Calculated properties

zinc-blende ZnS, diffusion of the Cl(S)-V(S) complex, charge state +1
functional: RPA+ on HSE06's orbitals
remark: this method missed its lab check
three-dimensional diffusion barrier: 3.04 eV

β-Si₃N₄, As diffusing interstitially, charge state +1
functional: r2SCAN meta-GGA
remark: this method missed its lab check
[0 0 1] migration barrier: 0.01 eV